1. CuS2Cl (P2_1/c): r²SCAN+rVV10 shifted to the HSE06 gap refractive index n for 589 nm light polarised normal to (001) 2.59, refractive index n along [010] at λ = 589 nm 3.49, refractive index n_a at 589 nm 4.61
2. SrNiCr2O8 (R-3): r²SCAN+U principal EFG component V_zz at the Sr site -0.123 ×10²¹ V/m², EFG asymmetry parameter η at the Sr site 0.00, magnitude of the Sr quadrupole coupling constant 0.910 MHz, frequency of the uppermost Sr NQR line 0.152 MHz, principal EFG component V_zz at the Ni site 0.069 ×10²¹ V/m², EFG asymmetry parameter η at the Ni site 0.00
3. ordered MoSe0.5S1.5 (P3m1): r²SCAN+rVV10 temperature derivative of thermal pressure in the a direction at 300 K 1.8 MPa/K, thermal pressure coefficient along the b axis at 300 K 1.8 MPa/K, compressive thermal stress along c per unit temperature rise in a fixed cell at 300 K 0.60 MPa/K
4. Cs3Ba2USe6 (C2/m): r²SCAN+rVV10 mean force-constant self-term for Cs 29 N/m, mean force-constant self-term for Ba 72 N/m, mean force-constant self-term for U 217 N/m, mean force-constant self-term for Se 70 N/m
5. Ti6C4As (Cmcm): r2SCAN meta-GGA calculated E_gap 0.00 eV
6. indium phosphide (110)–zirconium nitride interface: r²SCAN with HSE06 band edges (remark: this method failed a lab check: a barrier's change between two contacts on one III–V crystal; this method failed a lab check: a barrier's change between two nitrides or other such compounds on Si or Ge) Schottky barrier height for electrons 0.27 eV, Schottky barrier height for holes 1.07 eV
7. MoIr2Co (Ama2), under uniaxial strain of +3% in the [100] direction, other dimensions fixed: r2SCAN meta-GGA mean nearest-neighbour distance 2.644 Å, smallest first-neighbour distance of molybdenum 2.615 Å, maximum distance from Mo to its first-shell neighbors 2.764 Å
8. Nb3Mo3AlSn (Pmm2): r²SCAN+rVV10 theoretical density 8.82 g/cm3, energy above the lowest-energy combination of other phases 41 meV per atom, atomization energy per atom 5.90 eV atom⁻¹, density of states at the Fermi level 0.44 per eV per atom
9. Cr7Sn (Pm-3): HSE06 hybrid DFT ΔH_f 1.20 eV atom⁻¹
10. Ce2N2Se (P6_3/mmc): r2SCAN meta-GGA ΔH_f -1.89 eV atom⁻¹
11. BiCuTeO6 (P2/c): r²SCAN+U average Bader charge of Bi 2.33 e, average Bader charge of Cu 1.26 e, average Bader charge of Te 3.37 e, average Bader charge of O -1.16 e
12. SrAuSnF7 (P-1): r2SCAN meta-GGA total magnetic moment per atom 0.00 μ_B/atom
13. CaSi (Pnma): r2SCAN meta-GGA 450 nm reflectance 35 %, 550 nm reflectance 48 %, 633 nm reflectance 40 %, 650 nm reflectance 38 %
14. WPdPt2 (P4/mmm): r2SCAN meta-GGA modulus of rigidity (G) 97.0 GPa, Young's modulus 258 GPa, Poisson's ratio σ 0.33, theoretical density 18.6 g/cm3, bulk modulus 251 GPa, Ranganathan–Ostoja-Starzewski anisotropy index 0.30
15. Ca2MnHfO6 (P21/c): r²SCAN+U ⟨μ_spin(Mn)⟩ including induced moments 3 μB
16. LaYTe3 (Cmcm), bands: hse06, direction: fastest, kelvin: 300, field: 100, length: 50, height: 0.2: ensemble Monte Carlo (on r²SCAN's valleys corrected by HSE06, with an input set by hand) (remark: with an input chosen by hand) electron peak velocity v_peak 0.513 10⁷ cm/s, E-field to attain 90% of max. electron velocity 44 kV/cm, field strength at which the electron drift velocity v_d peaks 60 kV/cm, electron velocity roll-off from the peak field E_p to 2E_p 27 %, drift velocity of electrons in an electric field of 100 kV/cm 0.42 10⁷ cm/s, ensemble-averaged electron energy at a field strength of 100 kV/cm 0.199 eV
17. Pd5Bi6 (Immm): r2SCAN meta-GGA density of states at the Fermi energy including spin-orbit interaction 0.43 per eV per atom
18. CoCrTeO6 (P-31c): r²SCAN+U principal EFG component V_zz at the Co site 9.11 ×10²¹ V/m², EFG asymmetry parameter η at the Co site 0.00, magnitude of the Co quadrupole coupling constant 92.5 MHz, frequency of the uppermost Co NQR line 19.8 MHz, principal EFG component V_zz at the Cr site 7.07 ×10²¹ V/m², EFG asymmetry parameter η at the Cr site 0.00
19. NaSr2ReO6 (P2_1/c): r²SCAN shifted to the HSE06 gap n(589 nm) at 4° from c 2.19, refractive index n for 589 nm light polarised nearly normal to the b–c plane 2.21, refractive index n along [010] at λ = 589 nm 2.21
20. Sm2MgO4 (Pbam): r²SCANh (remark: 4f levels left out) calculated minimum direct band gap 3.70 eV
21. Na3As-type Li3P, conduction-band electrons: HSE06 + spin-orbit coupling absolute Seebeck coefficient S(T = 300 K) at doping level N = 1e+18 cm⁻³ -399 μV/K, absolute Seebeck coefficient S(T = 300 K) at doping level N = 1e+19 cm⁻³ -209 μV/K, absolute Seebeck coefficient S(T = 300 K) at doping level N = 1e+20 cm⁻³ -66 μV/K
22. Hf2TiN (P6_3/mmc): MACE-MPA-0 (machine-learned potential) wavenumber of the lowest-lying optical phonon at the Brillouin zone centre (negative if imaginary) 37.09 cm⁻¹
23. Tl3TiBr6 (P21/c): r²SCAN+U+rVV10 average Bader charge of Tl 0.70 e, average Bader charge of Ti 1.81 e, average Bader charge of Br -0.65 e
24. CaWO4 (I41/amd): HSE06 hybrid DFT high-frequency dielectric constant 3.00, RI 1.73, birefringence magnitude 0.065, below-gap reflectance 0.072, electronic polarizability 8.60 Å³ per formula unit [experimental value: CaWO4 (scheelite, I41/a): electronic permittivity = 3.75 (along c), refractive index = 1.9 (at 589 nm), size of the birefringence = 0.016 (at 589 nm, natural)]
25. terbium phosphate (100) [I4_1/amd]/thorium dioxide (111) [Fm-3m]: r²SCAN+rVV10 work of separation per unit area 0.883 J/m2, minimum atom–atom distance between film and substrate 2.31 Å, potential step due to the interface dipole 1.31 eV
26. C4H16ClN8NpO6 (C2/c): r²SCAN+rVV10 E_VBM − E_VBM(opposite spin) 1.60 eV, width of the fully spin-polarized energy window above the CBM 0.18 eV
27. CsTiVBr6 (C2): r²SCAN+U+rVV10 a-axis hole mass m_h,a 28 mₑ
28. MgBeSe2 (I-42d), native beryllium interstitial (Be_{i}): r²SCAN with HSE06 band edges zero-phonon transition energy for hole capture by the q = 0 defect 2.33 eV, Franck-Condon shift d_FC for capture of a hole by a center of charge 0 1.16 eV, mean phonon energy of the q → q + 1 hole-capture transition with q = 0 40 meV, Huang–Rhys factor S (lower bound, hole capture, q = 0) 28.8, classical nonradiative hole-trapping barrier (defect charge 0 before capture) 0.30 eV, luminescence band maximum for radiative capture of a hole by the defect with charge 0 1.17 eV
29. cadmium fluoride (111) [Fm-3m] on top of Y3TaO7(110) [C222_1]: r²SCAN+rVV10 with HSE06 band edges valence-band offset (CdF2 minus Y3TaO7) -2.66 eV, conduction-band offset (CdF2 minus Y3TaO7) -2.50 eV
30. Ca7Al10 (R-3m): r2SCAN meta-GGA bulk elastic modulus 46 GPa
31. Y2Cu5Zn12 (R-3m): r2SCAN meta-GGA volume per atom 14.8 Å³/atom
32. Y2IrSi (Amm2), -1% [001] uniaxial strain: r2SCAN meta-GGA (remark: without LO-TO splitting) highest phonon wavenumber at q = 0 (without LO–TO splitting) 327 cm⁻¹